Simulation summary

## BaIrAl2 (R3m)
r²SCAN results
imaginary dielectric function ε_2 (interband only) at 3 eV: 3.9
imaginary dielectric function ε_2 (interband only) at 5 eV: 5.7

## Tl3Se2S (Immm)
r²SCAN+rVV10 results
imaginary dielectric function ε_2 (interband only) at 3 eV: 6.3
imaginary dielectric function ε_2 (interband only) at 5 eV: 5.7

## Ca2Rh4SbAs3 (P-4m2)
r²SCAN results
imaginary dielectric function ε_2 (interband only) at 3 eV: 7.0
imaginary dielectric function ε_2 (interband only) at 5 eV: 7.7

## PtSc4Se2S (P2/m)
r²SCAN results
imaginary dielectric function ε_2 (interband only) at 3 eV: 4.1
imaginary dielectric function ε_2 (interband only) at 5 eV: 10

## La2Pd4InAs3 (P-4m2)
r²SCAN results
imaginary dielectric function ε_2 (interband only) at 0.5 eV: 80
imaginary dielectric function ε_2 (interband only) at 0.75 eV: 36
imaginary dielectric function ε_2 (interband only) at 1 eV: 25
imaginary dielectric function ε_2 (interband only) at 1.25 eV: 16
imaginary dielectric function ε_2 (interband only) at 1.5 eV: 17
imaginary dielectric function ε_2 (interband only) at 2 eV: 16

## Li2InSn (Pmmn)
r²SCAN results
imaginary dielectric function ε_2 (interband only) at 3 eV: 11
imaginary dielectric function ε_2 (interband only) at 5 eV: 3.9

## Ba2PdAu3Zn4 (P-4m2)
r²SCAN results
imaginary dielectric function ε_2 (interband only) at 0.5 eV: 72
imaginary dielectric function ε_2 (interband only) at 0.75 eV: 36
imaginary dielectric function ε_2 (interband only) at 1 eV: 35
imaginary dielectric function ε_2 (interband only) at 1.25 eV: 29
imaginary dielectric function ε_2 (interband only) at 1.5 eV: 23
imaginary dielectric function ε_2 (interband only) at 2 eV: 13

## Rh2GeSb (Pmn21)
r²SCAN results
imaginary dielectric function ε_2 (interband only) at 0.5 eV: 3.1
imaginary dielectric function ε_2 (interband only) at 0.75 eV: 9.0
imaginary dielectric function ε_2 (interband only) at 1 eV: 16
imaginary dielectric function ε_2 (interband only) at 1.25 eV: 19
imaginary dielectric function ε_2 (interband only) at 1.5 eV: 20
imaginary dielectric function ε_2 (interband only) at 2 eV: 24

## ThMn12-type TiBe12
r²SCAN results
imaginary dielectric function ε_2 (interband only) at 0.5 eV: 39
imaginary dielectric function ε_2 (interband only) at 0.75 eV: 23
imaginary dielectric function ε_2 (interband only) at 1 eV: 20
imaginary dielectric function ε_2 (interband only) at 1.25 eV: 19
imaginary dielectric function ε_2 (interband only) at 1.5 eV: 23
imaginary dielectric function ε_2 (interband only) at 2 eV: 17

## MoGaAl4 (Cmc2_1)
r²SCAN results
imaginary dielectric function ε_2 (interband only) at 0.5 eV: 48
imaginary dielectric function ε_2 (interband only) at 0.75 eV: 35
imaginary dielectric function ε_2 (interband only) at 1 eV: 30
imaginary dielectric function ε_2 (interband only) at 1.25 eV: 30
imaginary dielectric function ε_2 (interband only) at 1.5 eV: 34
imaginary dielectric function ε_2 (interband only) at 2 eV: 26

## Sc6CuAs2 (P-62m)
r²SCAN results
imaginary dielectric function ε_2 (interband only) at 3 eV: 9.5
imaginary dielectric function ε_2 (interband only) at 5 eV: 7.5

## Ca8PtZn2 (C2/m)
r²SCAN results
imaginary dielectric function ε_2 (interband only) at 0.5 eV: 65
imaginary dielectric function ε_2 (interband only) at 0.75 eV: 40
imaginary dielectric function ε_2 (interband only) at 1 eV: 25
imaginary dielectric function ε_2 (interband only) at 1.25 eV: 17
imaginary dielectric function ε_2 (interband only) at 1.5 eV: 15
imaginary dielectric function ε_2 (interband only) at 2 eV: 8.4

## Ca3In2Ga3 (Cmcm)
r²SCAN results
imaginary dielectric function ε_2 (interband only) at 0.5 eV: 26
imaginary dielectric function ε_2 (interband only) at 0.75 eV: 26
imaginary dielectric function ε_2 (interband only) at 1 eV: 29
imaginary dielectric function ε_2 (interband only) at 1.25 eV: 28
imaginary dielectric function ε_2 (interband only) at 1.5 eV: 31
imaginary dielectric function ε_2 (interband only) at 2 eV: 26

## GaSn4Te5 (Immm)
r²SCAN+rVV10 results
imaginary dielectric function ε_2 (interband only) at 3 eV: 17
imaginary dielectric function ε_2 (interband only) at 5 eV: 2.5

## HfPd6Ge (Cmmm)
r²SCAN results
imaginary dielectric function ε_2 (interband only) at 0.5 eV: 28
imaginary dielectric function ε_2 (interband only) at 0.75 eV: 26
imaginary dielectric function ε_2 (interband only) at 1 eV: 30
imaginary dielectric function ε_2 (interband only) at 1.25 eV: 29
imaginary dielectric function ε_2 (interband only) at 1.5 eV: 39
imaginary dielectric function ε_2 (interband only) at 2 eV: 28

## Na3Li4Sn2 (P-3m1)
r²SCAN results
imaginary dielectric function ε_2 (interband only) at 0.5 eV: 18
imaginary dielectric function ε_2 (interband only) at 0.75 eV: 5.4
imaginary dielectric function ε_2 (interband only) at 1 eV: 2.8
imaginary dielectric function ε_2 (interband only) at 1.25 eV: 10
imaginary dielectric function ε_2 (interband only) at 1.5 eV: 27
imaginary dielectric function ε_2 (interband only) at 2 eV: 8.1